Simulation summary

When BaRh$_{2}$Sn intermetallic in #194 is calculated with r2SCAN meta-GGA, the magnetization M is 0.00 Bohr magnetons per atom.

We ran r2SCAN meta-GGA on ordered Mg$_{0.5}$Zn$_{0.5}$S in #26 (remark: signs depend on the cell's orientation) and found that its piezo constant e15 is -0.19 C/m², its piezo constant e24 is -0.17 C/m², its piezo constant e31 is -0.19 C/m², its piezo constant e32 is -0.22 C/m² and its piezo constant e33 is 0.39 C/m².

We ran r2SCAN meta-GGA on SrMg$_{2}$Cu$_{4}$ intermetallic in #140 and found that its unscreened Drude plasma frequency ħω_p is 5.18 eV, its smallest eigenvalue of the unscreened plasma frequency tensor is 4.76 eV, its energy of the lowest plasmon mode is 10.44 eV, its quasi-static Q$_{LSPR}$ (−ε$_{1}$/ε$_{2}$) at 633 nm is 1.2, its α$_{s}$ (opaque sample) is 27 % and its light transmittance τ$_{v}$ of a 10 nm layer is 39 %.

We ran r2SCAN+rVV10 on a cubic C(111)/rhombohedral MnTiO$_{3}$(0001) stack and found that its minimum interfacial distance is 2.05 Å.

When neodymium tungsten oxide (Nd$_{2}$WO$_{6}$) in #19 is calculated with r2SCAN meta-GGA, the elastic tensor component C$_{44}$ is 51.4 GPa, the elastic tensor component C$_{55}$ is 57.3 GPa and the elastic tensor component C$_{66}$ is 65.6 GPa.

When a neutral Zn-site vacancy (V$_\text{Zn}$) (site 3 of 3) in Zn$_{3}$CdSTe$_{3}$ in #6 (pure-element reservoirs, 32-atom supercell) is calculated with DFT-LDA (remark: doubtful: it includes the strain energy of another functional's geometry), the E$_{form}$ is 2.70 eV.

We ran PBEsol+DMFT on cubic Laves phase Co$_{2}$La and found that its long-time d-shell moment in the paramagnet (maximum over sites) is 0.488 μB, its maximum instantaneous local moment of a d shell is 1.530 μB and its quasiparticle mass renormalization is 1.874.

We ran DFT (PBEsol) on Ca$_{3}$GeO in #74 ((001) in-plane biaxial strain of +0.75%) (remark: without LO-TO splitting) and found that its highest phonon wavenumber at q = 0 (without LO–TO splitting) is 377 1/cm.

We ran r2SCAN meta-GGA on Mn4Zn4Ga in I4/mmm and found that its volume is 14.2 A^3/atom.

When RhCaTeO$_{6}$ in #163 is calculated with r2SCAN meta-GGA, the electron band mass is 5.60 mₑ.

When LaAg$_{3}$ intermetallic in #59 is calculated with r2SCAN meta-GGA, the DOS at E$_{F}$ is 0.45 per eV per atom.

We ran r2SCAN meta-GGA on scandium magnesium iron carbide (Sc$_{2}$MgFeC) in #123 and found that its elastic tensor component C$_{11}$ is 224 GPa, its elastic tensor component C$_{12}$ is 18.8 GPa, its elastic tensor component C$_{13}$ is 37.4 GPa, its elastic tensor component C$_{33}$ is 228 GPa, its elastic tensor component C$_{44}$ is 74.1 GPa and its elastic tensor component C$_{66}$ is 37.5 GPa.

We ran r2SCAN meta-GGA on mercury molybdenum oxide (HgMoO$_{4}$) in #15 and found that its phonon free energy at 50 K is 65 meV atom⁻¹, its phonon free energy at 100 K is 62 meV atom⁻¹, its phonon free energy at 200 K is 49 meV atom⁻¹, its phonon free energy at 298 K is 27 meV atom⁻¹, its phonon free energy at 600 K is -73 meV atom⁻¹ and its phonon free energy at 1000 K is -262 meV atom⁻¹.

When RuPtNiAl intermetallic in #216 is calculated with HSE06 hybrid DFT, the calculated E$_{gap}$ is 0.00 eV.

When Ta8Pt in Fmmm is calculated with r2SCAN meta-GGA (remark: metallic, and in good metals electrons carry most of the heat), the bulk-to-shear modulus ratio is 3.13, the longitudinal sound velocity v$_{L}$ is 4.23 km/s, the transverse sound velocity is 2.00 km/s, the average sound velocity is 2.25 km/s, the T$_{D}$ is 258 K and the amorphous limit of the lattice thermal conductivity is 0.68 W/(m K).

When NbKI$_{3}$Cl$_{3}$ in #160 is calculated with r2SCAN+rVV10, the occupied Cl 3p band center relative to the valence band maximum is -3.14 eV.

We ran r2SCAN+rVV10 on TlAsP$_{2}$Se$_{6}$ in #4 and found that its calculated E$_{gap}$ is 1.48 eV.

We ran HSE06 hybrid DFT on a (100) slab of sodium indium bromide (Na$_{4}$InBr$_{5}$) in #87 (9.6 Å thick) and found that its calculated E$_{gap}$ is 3.64 eV.

We ran r2SCAN + spin-orbit coupling on valence-band holes in antiperovskite SnCa$_{3}$O in #221 (remark: The undoped crystal's own electrons and holes change the coefficient by 10 μV/K or more up to 10¹⁸ per cm³ at 300 K, up to 10¹⁹ at 600 K and up to 10¹⁹ at 900 K, and the second set's often at heavier doping and lower temperature too. Those values hang on the gap, and on giving electrons and holes the same relaxation time. r2SCAN usually makes a gap too narrow. HSE06 gives these bands a gap of 0.23 eV) and found that its S at carrier concentration 1e+19 cm⁻³ and T = 300 K is 93 uV/K and its S at carrier concentration 1e+20 cm⁻³ and T = 300 K is 45 uV/K.

When Ca2Pd4ZnSn3 in P-4m2 is calculated with r2SCAN meta-GGA, the volume is 21.5 A^3/atom.

When RbK3(SeO4)2 in P-3m1 is calculated with HSE06 hybrid DFT, the calculated E$_{gap}$ is 5.77 eV.

We ran r2SCAN meta-GGA on Mg$_{3}$V$_{2}$Al$_{18}$ intermetallic in #227 and found that its modulus of rigidity is 62.5 GPa, its modulus of elasticity is 153 GPa, its Poisson coefficient is 0.23, its volumetric mass density is 2.89 g cm⁻³, its inverse volume compressibility is 93.9 GPa and its universal anisotropy factor A$_{U}$ is 0.05.

When LaPd$_{3}$Al$_{2}$ intermetallic in #63 is calculated with r2SCAN meta-GGA, the abs(C$_{Q}$) for Al is 3.15 MHz and the highest pure quadrupole resonance frequency of aluminum is 0.844 MHz.

We ran r2SCAN meta-GGA on the (130) surface of Mo6Co5Si7 in Cmcm (no spin) and found that its specific surface energy is 2.42 J m-2.

When LaPdP in I41md is calculated with r2SCAN meta-GGA, the EFG tensor eigenvalue V$_{zz}$ for La is -4.81 ×10²¹ V/m², the lanthanum electric field gradient (EFG) asymmetry parameter is 0.15, the abs(C$_{Q}$) for La is 23.9 MHz, the highest pure quadrupole resonance frequency of lanthanum is 5.12 MHz, the EFG tensor eigenvalue V$_{zz}$ for P is -2.78 ×10²¹ V/m² and the phosphorus electric field gradient (EFG) asymmetry parameter is 0.32.

We ran r2SCAN meta-GGA on BaB$_{2}$C$_{2}$ in #140 (temperature: 300 K) and found that its 50% thermal conductivity accumulation frequency at 100 nm grain size is 298 1/cm and its 90% thermal conductivity accumulation frequency at 100 nm grain size is 634 1/cm.

When MgNbRuRh intermetallic in #216 is calculated with r2SCAN meta-GGA, the reflection dip wavelength λ$_{dip}$ is 610 nm and the R at the reflectance dip is 50 %.

We ran HSE06 hybrid DFT on NiHfO4 in P2/c and found that its calculated E$_{gap}$ is 1.48 eV.

We ran r2SCAN+rVV10 on a-Ge$_{36}$Te$_{42}$Se$_{22}$ (at.%) (remark: a learned potential made the glass; this method failed its lab check; its conductivities tend to be low) and found that its Allen–Feldman (AF) thermal conductivity at T = 300 K is 0.135 W/(m K) and its thermal diffusivity coefficient at 300 K is 0.108 mm²/s.

We ran r2SCAN meta-GGA on vanadium iridium germanide (VIrGe) in #187 and found that its magnetization M is 0.00 Bohr magnetons per atom.

When thortveitite-type In$_{2}$Si$_{2}$O$_{7}$(110) on a hexagonal BN(0001) substrate is calculated with r2SCAN+rVV10 with HSE06 band edges, the VBO (In$_{2}$Si$_{2}$O$_{7}$ − BN) is -1.97 eV and the CBO (In$_{2}$Si$_{2}$O$_{7}$ − BN) is -2.71 eV.

We ran r2SCAN meta-GGA on Nb$_{2}$CrMn$_{3}$ intermetallic in #166 and found that its shortest Cr–Mn distance is 2.43 Å and its shortest Nb–Mn distance is 2.83 Å.